First-principles data

r²SCAN+rVV10 gives C<sub>8</sub>H<sub>8</sub>Ag<sub>2</sub>N<sub>4</sub>O<sub>5</sub>S (P-1) an average net Bader charge per Ag atom of 0.70 e, an average net Bader charge per C atom of 0.27 e, an average net Bader charge per O atom of -1.38 e, an average net Bader charge per N atom of -0.72 e, an average net Bader charge per H atom of 0.28 e and an average net Bader charge per S atom of 4.04 e.

r²SCAN+rVV10 gives Pnma TlF3(010) on I4/mmm Ca4As2O(001) a W<sub>sep</sub> of 2.71 J m⁻² and a shortest distance across the interface of 1.95 Å.

HSE06 predicts that substitutional barium on the potassium site in K<sub>3</sub>B<sub>6</sub>O<sub>10</sub>Br (R3m) has a donor level (1+/0) above E<sub>v</sub> of 5.65 eV, a donor level (1+/0) below E<sub>c</sub> of 1.01 eV, an acceptor level (0/1-) above E<sub>v</sub> of 6.41 eV and an acceptor level (0/1-) below E<sub>c</sub> of 0.25 eV.

r2SCAN gives Ba<sub>2</sub>HgO<sub>2</sub>Cl<sub>2</sub> (C2/m) an electron effective mass of 0.63 mₑ.

r²SCAN + SOC gives electrons in Hg4Te3S (P-4m2) (remark: The undoped crystal's own electrons and holes change the coefficient by 10 μV/K or more up to 10¹⁸ per cm³ at 300 K, up to 10¹⁹ at 600 K and up to 10¹⁹ at 900 K, and the second set's often at heavier doping and lower temperature too. Those values hang on the gap, and on giving electrons and holes the same relaxation time. r2SCAN usually makes a gap too narrow) a thermoelectric power at 900 K and a carrier density of 1e+18 cm⁻³ of -61 μV/K, a thermoelectric power at 900 K and a carrier density of 1e+19 cm⁻³ of -80 μV/K and a thermoelectric power at 900 K and a carrier density of 1e+20 cm⁻³ of -84 μV/K.

r2SCAN gives dititanium nitride (P-3m1) (lattice parameters set to Hf<sub>2</sub>N values) an avg. NN distance r<sub>NN</sub> of 2.169 Å and an average of the 3 shortest interatomic distances from the Ti site of 2.169 Å.

r2SCAN gives La<sub>2</sub>Zn<sub>2</sub>SbAsO<sub>2</sub> (P4mm) a maximum phonon wavenumber of 514 cm-1, a frequency of the highest longitudinal optical (LO) mode at the Γ point of 514 cm-1, an average phonon wavenumber of 183 cm-1, a Debye temperature θ<sub>D</sub> from the average phonon frequency of 350 K, a largest phonon band gap of 30 cm-1 and a zero-point vibrational energy of 34.0 meV per atom.

r²SCAN+rVV10 gives C<sub>13</sub>H<sub>14</sub>N<sub>2</sub>O<sub>3</sub> (P2<sub>1</sub>) a ΔE<sub>hull</sub> of 222 meV per atom, a cohesive energy of 4.91 eV/atom and a density ρ of 1.37 g cm⁻³.

Boltzmann equation in r²SCAN gives AgScSe<sub>2</sub> (P3m1) (temperature: 300) a mean relative phonon linewidth at 300 K (BTE, r2SCAN) of 27.50 %.

r²SCAN+rVV10 with HSE06 band edges gives a vacant silver site in AgIn<sub>2</sub>AsS<sub>2</sub> (I-4m2) an acceptor level (0/1-) above E<sub>v</sub> of 0.06 eV and an acceptor level (0/1-) below E<sub>c</sub> of 0.74 eV.

r2SCAN gives LaPd<sub>4</sub>Te<sub>2</sub> (P4<sub>2</sub>/mnm) a Te 5s orbital occupancy per atom of 1.6, a centre of gravity of the occupied Te 5s states with respect to the Fermi energy of -12.57 eV, a Te 5p orbital occupancy per atom of 4.1 and a centre of gravity of the occupied Te 5p states with respect to the Fermi energy of -4.42 eV.

r2SCAN predicts that Bi2B8O15 (P-1) has an optical permittivity ε<sub>opt</sub> of 2.93, a vibrational part of the static dielectric constant of 4.21, an index of refraction of 1.71, a birefringence of 0.158, an optical reflectivity at photon energies below E<sub>g</sub> of 0.069 and an electronic polarisability of 28.1 Å³ per formula unit.

MACE-MPA-0 (machine-learned potential) gives HgZn<sub>4</sub>STe<sub>4</sub> (I-4) a ΔH<sub>f</sub> of -0.5 eV/atom.

r²SCAN+rVV10 gives AgSe<sub>3</sub>I (Pmna) an electron density-of-states effective mass of 2.9 mₑ, a conduction-band effective DOS at 300 K of 1.2e+20 per cm³, an energy of the next conduction band above the lowest one of 0.00 eV, a hole effective mass m<sub>h</sub>* of 1.6 mₑ, a m<sub>h</sub>* (DOS) of 2.5 mₑ and an effective density of states in the valence band at 300 K of 1e+20 per cm³.

r2SCAN predicts that Sc<sub>4</sub>InC<sub>2</sub>As (P-6m2) has an elastic constant C<sub>11</sub> of 185 GPa, an elastic constant C<sub>12</sub> of 67.7 GPa, an elastic constant C<sub>13</sub> of 44.2 GPa, an elastic constant C<sub>33</sub> of 213 GPa and an elastic constant C<sub>44</sub> of 55.4 GPa.

LDA predicts that Ca<sub>2</sub>MnSbO<sub>6</sub> (C2/m) (shear strain of +3.6% between the [001] and [010] directions) (remark: not the ground state) has a calculated band gap E<sub>g</sub> of 0.5 eV.

r2SCAN predicts that KAg<sub>2</sub>PtF<sub>8</sub> (P-1) has a first-neighbor distance r(Pt–F) of 1.95 Å, a first-neighbor distance r(Ag–F) of 2.18 Å and a first-neighbor distance r(K–F) of 2.60 Å.

HSE06+D3(BJ) gives AuC<sub>6</sub>F<sub>5</sub> (Cmcm) a calculated band gap E<sub>g</sub> of 2.7 eV.

r²SCAN+rVV10 with HSE06 band edges predicts that Pbca HfO2(001) on P63mc CdS(11-20) has a ΔE<sub>v</sub> (film relative to the substrate) of -1.67 eV and a ΔE<sub>c</sub> (film relative to the substrate) of 2.15 eV.

r2SCAN gives Mg2GaSbO6 (R3) a first-neighbor distance r(Ga–O) of 1.94 Å, a first-neighbor distance r(Sb–O) of 1.96 Å and a first-neighbor distance r(Mg–O) of 2.02 Å.

r2SCAN gives SrMg<sub>9</sub>Pd<sub>2</sub> (I4<sub>1</sub>/amd) an ε″ (interband, 3 eV) of 5.9 and an ε″ (interband, 5 eV) of 2.2.

r2SCAN predicts that CaCuO<sub>2</sub> (Cmmm) ((010) biaxial strain, ε = +3%) has a volume per atom of 12 Å3/atom.

r2SCAN predicts that ordered ZnSe<sub>0.75</sub>S<sub>0.25</sub> (P-43m) has an elastic constant C<sub>11</sub> of 94.0 GPa, an elastic constant C<sub>12</sub> of 55.4 GPa and an elastic constant C<sub>44</sub> of 43.2 GPa.

r²SCAN with HSE06 band edges predicts that substitutional magnesium on the copper site in Cu<sub>2</sub>CdGeSe<sub>3</sub>S (Cm) has a donor level (1+/0) above E<sub>v</sub> of 1.01 eV and a donor level (1+/0) below E<sub>c</sub> of 0.01 eV.